Simulation summary

formula; symmetry; functional; remark; magnetic moment [μB per formula unit]
monoclinic NaCuFe₂Se₄; P2₁; r2SCAN meta-GGA; -; 0.00
orthorhombic AuVO₃; Fmmm; r2SCAN meta-GGA; -; 0.00
rhombohedral Li₂PbSnF₆; R3m; r2SCAN meta-GGA; -; 0.00
monoclinic Sr₂HfZrO₆; P2₁/c; r2SCAN meta-GGA; -; 0.00
tetragonal MgHg₂F₄; I4mm; r2SCAN+rVV10; -; 0.00
tetragonal CoGaGe; P4/nmm; DFT (PBEsol); -; 0.49
MnAl3; P-3m1; r2SCAN meta-GGA; the magnetic order is undecided; 0.3
trigonal CsCaUBr₆; P3̄1c; r2SCAN+U; -; 3.00
tetragonal CsTaTeO₆; P4₁22; DFT (PBEsol); -; 0.00
Ga5Cr7O17; Cmcm; r2SCAN+U; -; 0.00
cubic ZnMo₂O₄; Fd3̄m; r2SCAN+U; -; 0.00
GdCl2; R3m; r2SCAN+D4; the magnetic order is undecided; 8.00
triclinic AgGa₇Si₈O₂₈; P1; r2SCAN meta-GGA; -; 0.00
Ca3MgU2N6; C2/m; r2SCAN meta-GGA; -; 0.00
trigonal Li₂CaNH; P3m1; r2SCAN meta-GGA; -; 0.00
tetragonal Ti₂FeIr₂AuAl₂; P4̄m2; r2SCAN meta-GGA; -; 0.00
orthorhombic V₃O₅F; Pmn2₁; r2SCAN+U; -; 4.00
Cu4Be; C2/m; r2SCAN meta-GGA; -; 0.00
rhombohedral Cs₂Au₃TlAs₂; R3̄m; r2SCAN+rVV10; -; 0.00
monoclinic sodium tetrahydroxocuprate(II); P2₁/c; r2SCAN meta-GGA; -; 0.00
hauerite (manganese disulfide); Pa3̄; r2SCAN+rVV10; -; 0.00
BaBiO2(NO3); Cm; r2SCAN meta-GGA; -; 0.00
Mn2Co2N; P4/mmm; DFT (PBEsol); -; 5.78
tetragonal La₂Ni₃RhAs₄; P4̄m2; r2SCAN meta-GGA; -; 1.14
tetragonal Co₃Al₂Si; P4/mmm; HSE12; -; 2.18
cubic CeCu₆O₈Cl; Fm3̄m; r2SCAN meta-GGA; -; 1.00
monoclinic InZr₂SiN₅; P2/c; r2SCAN meta-GGA; -; 0.00
CrMg2AuN; P4/mmm; HSE06 hybrid DFT; not the ground state; 3.08
cubic Cs₂PbNiCl₆; Fm3̄m; r2SCAN+U+rVV10; -; 0.00
monoclinic Zr₂VS₄Se₂; Cm; rev-vdW-DF2; another spin order may be lower; 1.01
cubic AgCr₄NiS₈; F4̄3m; OFR2; "doubtful; another spin order may be lower"; 9.18
cubic BaCo₄P₁₂; Im3̄; DFT (PBE); -; 0.00